According to r2SCAN meta-GGA, Sm2Te3 in Pnma (temperature: 300) has a lattice thermal conductivity in its best direction at 300 K by the Boltzmann equation in r2SCAN of 2.20 W/(m K), a mean lattice thermal conductivity with one isotope of each element at 300 K by the Boltzmann equation in r2SCAN of 1.72 W/(m K), a share of the heat-carrying phonons' scattering that is by four-phonon collisions at 300 K by the Boltzmann equation in r2SCAN of 8 % and a free path beyond which half of the heat is carried at 300 K by the Boltzmann equation in r2SCAN of 13.4 nm.